Computed values

When AlSn2Ge2TaO12 [Cmm2] is calculated with r2SCAN meta-GGA, the density is 6.85 g/cm³, the energy above competing phases is 52 meV/atom and the cohesive energy is 5.58 eV/atom.

We ran HSE06+SOC on BiSbTe [Pnma] and found that its undoped conductivity over relaxation time (a, 300 K) is 7.1 ×10¹⁸ per Ω m s, its undoped conductivity over relaxation time (a, 600 K) is 12 ×10¹⁸ per Ω m s, its undoped conductivity over relaxation time (a, 900 K) is 19 ×10¹⁸ per Ω m s, its undoped conductivity over relaxation time (b, 300 K) is 12 ×10¹⁸ per Ω m s, its undoped conductivity over relaxation time (b, 600 K) is 22 ×10¹⁸ per Ω m s and its undoped conductivity over relaxation time (b, 900 K) is 34 ×10¹⁸ per Ω m s.

When Sc8C3NSe3 [R-3m] is calculated with r2SCAN meta-GGA, the field gradient Vzz (C) is 0.31 ×10²¹ V/m², the field gradient's asymmetry (C) is 0.48, the field gradient Vzz (N) is -0.11 ×10²¹ V/m², the field gradient's asymmetry (N) is 0.00, the quadrupole coupling size (N) is 0.055 MHz and the highest NQR line (N) is 0.041 MHz.

When CaTaNbO6 [Cm] is calculated with r2SCAN meta-GGA, the volume is 14 Å³ per atom.

We ran r2SCAN+U+rVV10 on TiH2I3 [P63/mmc] and found that its mean spins with what they induce (Ti) is 1 μB.

When MoCr3Ga2C2 [P3m1] is calculated with r2SCAN+SOC, the spin magnetisation is 0.20 T.

When tetragonal HgCdTe2(001) [zincblende (100)] grown on orthorhombic SrSi6N8(100) is calculated with r2SCAN+rVV10, the work of separation is 0.643 J/m², the shortest distance across is 2.05 Å and the interface dipole is -0.987 eV.

We ran r2SCAN meta-GGA on Ca5Pt4Au [P4/mmm] and found that its electrons per atom (filled shells, Pt 5d) is 9.5, its band centre from the Fermi level (filled shells, Pt 5d) is -2.61 eV, its electrons per atom (filled shells, Au 5d) is 9.9 and its band centre from the Fermi level (filled shells, Au 5d) is -4.74 eV.

When C10H4Br2N4S4 [P21/c] is calculated with r2SCAN+SOC, the r2SCAN gap with the coupling is 1.40 eV.

We ran r2SCAN shifted to the HSE06 gap on Ag2MnGeS4 [I-42m] and found that its refractive index at long wavelengths is 2.48, its electronic permittivity is 6.13, its refractive index at 589 nm is 2.77, its birefringence at long wavelengths is 0.082, its birefringence at 589 nm is 0.103 and its onset of direct absorption at 1 per μm is 1.97 eV.

We ran rVV10 on Ti3S3Se2Te [R3] (at 0.5 GPa) (remark: without LO-TO splitting) and found that its highest zone-center phonon frequency is 341 cm⁻¹.

We ran r2SCAN meta-GGA on SrPdAuGe2 [I-4m2] and found that its colour CIELAB (L*) is 73, its colour CIELAB (a*) is 4, its colour CIELAB (b*) is 3 and its colour CIELAB (C*) is 4.

We ran r2SCAN meta-GGA on La2Au4Zn5 [Fmmm] and found that its reflectance (450 nm) is 51 %, its reflectance (550 nm) is 55 %, its reflectance (633 nm) is 56 % and its reflectance (650 nm) is 56 %.

When a (100)-oriented surface of Li2EuSiS4 [I-42m] is calculated with r2SCAN meta-GGA, the surface energy is 0.5 J/m².

When H vacancy in C3H3InO6 [P63] (site 6c at 0.2 0.7 0.79) is calculated with HSE06 hybrid DFT, the transition level above valence band (+1/-1) is 3.94 eV and the transition level below conduction band (+1/-1) is 2.86 eV.

When positive charge carriers (holes) in Ag2MgSnS4 [P-42m] is calculated with HSE06+SOC, the Seebeck coefficient at 900 K (doping 1e+18 per cm³) is 770 μV/K, the Seebeck coefficient at 900 K (doping 1e+19 per cm³) is 572 μV/K, the Seebeck coefficient at 900 K (doping 1e+20 per cm³) is 375 μV/K and the Seebeck coefficient at 900 K (doping 1e+21 per cm³) is 193 μV/K.

When NaLiSnAs2 [C2/m] is calculated with r2SCAN+rVV10, the mean Bader basin volume (Na) is 11.5 Å³, the mean Bader basin volume (Li) is 3.5 Å³, the mean Bader basin volume (Sn) is 26.5 Å³ and the mean Bader basin volume (As) is 40.8 Å³.

When a random alloy of Cu2CdSiSe1.5S2.5 [Pmn21] is calculated with r2SCAN meta-GGA, the mixing energy is 6.5 meV/atom, the interaction parameter is 0.055 eV per shared site, the density is 4.77 g/cm³ and the volume above Vegard's law is -0.1 %.

We ran r2SCAN+rVV10 on the Mössbauer signal from 121Sb nuclei in CsKHg2Sb2 [P-3m1] and found that its isomer shift against InSb (Sb) is 0.07 mm/s, its quadrupole coupling (Sb) is 14.22 mm/s, its field gradient Vzz (Sb) is -32.4 ×10²¹ V/m² and its field gradient's asymmetry (Sb) is 0.00.

When CsAsP2O8 [P-3] is calculated with r2SCAN meta-GGA, the quadrupole coupling size (As) is 4.46 MHz, the highest NQR line (As) is 2.23 MHz, the field gradient Vzz (P) is -5.64 ×10²¹ V/m² and the field gradient's asymmetry (P) is 0.00.

We ran r2SCAN+rVV10 on C16H24Mn2N2O10 [P-1] and found that its hole mass (at 10° from [110]) is 3.1 m_e and its hole mass (at 2° from [1−10]) is 8.7 m_e.

We ran HSE06 hybrid DFT on Te on As's site next to a vacancy of Ga in zinc-blende GaAs [F-43m] and found that its transition level above valence band (0/-1) is 0.24 eV, its transition level below conduction band (0/-1) is 1.11 eV, its transition level above valence band (-1/-2) is 0.46 eV and its transition level below conduction band (-1/-2) is 0.88 eV.

We ran r2SCAN meta-GGA on the 99Ru Mössbauer spectrum of ZrRuAl5 [P4/mmm] and found that its isomer shift against Ru metal (Ru) is -0.20 mm/s, its quadrupole coupling (Ru) is 0.00 mm/s, its field gradient Vzz (Ru) is 0.064 ×10²¹ V/m² and its field gradient's asymmetry (Ru) is 0.00.

We ran r2SCAN meta-GGA on NbGe [P213] and found that its field gradient Vzz (Nb) is 1.72 ×10²¹ V/m², its field gradient's asymmetry (Nb) is 0.00, its quadrupole coupling size (Nb) is 13.3 MHz, its highest NQR line (Nb) is 2.22 MHz, its field gradient Vzz (Ge) is -7.67 ×10²¹ V/m² and its field gradient's asymmetry (Ge) is 0.00.